First-principles data

Within r2SCAN meta-GGA, Hf₂NbRu₅B₂ in P4/mbm, No. 127 is found to have a Hf-site V_zz of 5.91 ×10²¹ V/m², an asymmetry parameter η of the Hf EFG tensor of 0.89, a magnitude of C_Q(Hf) of 482 MHz, a position of the highest-frequency peak in the hafnium NQR spectrum of 94.4 MHz, a Nb-site V_zz of -0.89 ×10²¹ V/m² and an asymmetry parameter η of the Nb EFG tensor of 0.00.

Within r2SCAN meta-GGA, BaPdCuAl₅ in Imm2, No. 44 is found to have an orbital-resolved DOS at E_F for Ba 5d (eV⁻¹ per Ba atom) of 0.35, an orbital-resolved DOS at E_F for Pd 4d (eV⁻¹ per Pd atom) of 0.15, an orbital-resolved DOS at E_F for Cu 3d (eV⁻¹ per Cu atom) of 0.072 and an orbital-resolved DOS at E_F for Al 3p (eV⁻¹ per Al atom) of 0.27.

Y2ScPt2In3 in Amm2 was studied in r2SCAN meta-GGA, where its hyperbolic bandwidth equals 0.00 eV and its average interband ε₂ between 800 and 2500 nm equals 38.

Within DFT-LDA, ordered SnCdSe₁.₅Te₀.₅ in C2/m, No. 12 (at 1 GPa) is found to have a calculated E_gap of 0.00 eV.

The (010) surface of Ca2Pd2Si in Fdd2 (ending in half a plane of Ca over Si and, on the other side, ending in half a plane of Ca over 2 Pd) was studied in r2SCAN meta-GGA, where its average surface energy equals 1.17 J/m^2 and its average isotropic surface stress (positive = tensile) equals 1.1 N/m.

Na₂InYIBr₅ in P1, No. 1 (on the lattice of Na2InSbIBr5) was studied in r2SCAN meta-GGA, where its calculated E_gap equals 3.38 eV.

Within r²SCAN+rVV10, TaNb₂Te₂Se₄ in P3m1, No. 156 is found to have an orbital-resolved DOS at E_F for Ta 5d (eV⁻¹ per Ta atom) of 0.82, an orbital-resolved DOS at E_F for Nb 4d (eV⁻¹ per Nb atom) of 0.95, an orbital-resolved DOS at E_F for Te 5s (eV⁻¹ per Te atom) of 0.007, an orbital-resolved DOS at E_F for Te 5p (eV⁻¹ per Te atom) of 0.22 and an orbital-resolved DOS at E_F for Se 4p (eV⁻¹ per Se atom) of 0.11.

Within r²SCAN+rVV10, Pbam Bi₂Al₄O₉(100) on a P2₁/m TiS₃(101̄) substrate is found to have a work of interfacial separation of 0.164 J/m^2, a minimum atom–atom distance between film and substrate of 3.26 Å and an interface dipole barrier of -0.187 eV.